Calculated properties

pabstite (BaSnSi3O9), Tm replacing Ba (Tm_{Ba}), in the growth environment that most promotes this defect by r2SCAN with HSE06 band edges => defect formation energy at mid-gap 1.75 eV
V$_{2}$O$_{3}$(SeO$_{4}$)$_{2}$ (C2/c), Co substituting for vanadium, equilibrated with the crystal's decomposition phases by r2SCAN with HSE06 band edges => defect formation energy at mid-gap 1.36 eV
La2Ag2O2TeSe (P4mm), N on Se's site, in the growth that favours it most by r2SCAN with HSE06 band edges (remark: further charges may be stable) => defect formation energy at mid-gap 4.17 eV
AlGeP (P3m1), H in an interstitial position, growth conditions giving the lowest defect formation energy by r2SCAN with HSE06 band edges => defect formation energy at mid-gap 1.60 eV
Sr$_{2}$ZnN$_{2}$ (I4/mmm), N self-interstitial, growth conditions giving the lowest defect formation energy by r2SCAN with HSE06 band edges => defect formation energy at mid-gap 2.58 eV
Zn$_{3}$BeSe$_{4}$ (I-42m), Zn self-interstitial, growth conditions giving the lowest defect formation energy by r2SCAN with HSE06 band edges => defect formation energy at mid-gap 2.43 eV
AgNiSbS$_{3}$ (P2$_{1}$2$_{1}$2$_{1}$), F substituting for S, Wyckoff site 4a, (x, y, z) = (0.16, 0.12, 0.91), atomic chemical potentials minimizing the defect formation energy by r2SCAN with HSE06 band edges => defect formation energy at mid-gap 1.09 eV
KCdSb (P4/nmm), In substituting for Cd, growth conditions giving the lowest defect formation energy by r2SCAN+rVV10 with HSE06 band edges (remark: further charges may be stable) => defect formation energy at mid-gap 0.11 eV
Cd4Te3Se (R3m), Se vacancy, in the growth that favours it most by r2SCAN+rVV10 with HSE06 band edges (remark: further charges may be stable) => defect formation energy at mid-gap 1.41 eV
Ag$_{3}$AuSeS (I2$_{1}$3), Au on the Ag site, Wyckoff site 12b, x = 0.86, y = 0, z = 0.25, growth conditions minimizing the defect formation energy by r2SCAN with HSE06 band edges => defect formation energy at mid-gap 0.44 eV
K2Te (Fm-3m), Br on Te's site, in the growth that favours it most by r2SCAN+rVV10 with HSE06 band edges => defect formation energy at mid-gap -0.39 eV
MgCd2S3 (Imm2), Mg vacancy, in the growth that favours it most by r2SCAN with HSE06 band edges (remark: further charges may be stable) => defect formation energy at mid-gap 2.18 eV
KMgP$_{3}$O$_{9}$ (P-6c2), O-site vacancy, 12l site at (0.07, 0.41, 0.12), under the defect's most favorable growth conditions by r2SCAN with HSE06 band edges (remark: further charges may be stable) => defect formation energy at mid-gap 1.11 eV
RbCu$_{2}$VS$_{4}$ (Ama2), Cu on the Rb site, growth conditions giving the lowest defect formation energy by r2SCAN with HSE06 band edges => defect formation energy at mid-gap 1.20 eV
rhombohedral Ca$_{3}$SiO$_{5}$, H in an interstitial position, growth conditions giving the lowest defect formation energy by r2SCAN with HSE06 band edges (remark: The perfect crystal gains by a distortion that a defect or a carrier set off in another calculation, so it is probably unstable at 0 K, and these numbers are for the undistorted form) => defect formation energy at mid-gap 1.04 eV
Ag$_{2}$HgGeTeS$_{3}$ (Cm), Te-site vacancy, growth conditions giving the lowest defect formation energy by r2SCAN+rVV10 with HSE06 band edges => defect formation energy at mid-gap 0.99 eV